Task: estimate the DFT (r2SCAN) result for monoclinic BaTe₃O₈ (#15).
Answer: elastic stiffness constant C46 2.3 GPa

Task: estimate the DFT (r2SCAN) result for monoclinic SrPtP₂O₈ (#12).
Answer: elastic stiffness constant C46 -23.1 GPa

Q: What does r2SCAN+rVV10 give for triclinic C₁₃H₁₇NO₃ (#2)?
A: The elastic stiffness constant C11 is 24.2 GPa, the elastic stiffness constant C12 is 9.2 GPa, the elastic stiffness constant C13 is 11.0 GPa, the elastic stiffness constant C22 is 19.2 GPa, the elastic stiffness constant C23 is 10.0 GPa and the elastic stiffness constant C33 is 20.4 GPa.

Task: estimate the DFT (r2SCAN) result for MgHf3N (Cmcm).
Answer: elastic stiffness constant C11 290 GPa, elastic stiffness constant C12 73.9 GPa, elastic stiffness constant C13 79.6 GPa, elastic stiffness constant C22 185 GPa, elastic stiffness constant C23 69.9 GPa and elastic stiffness constant C33 205 GPa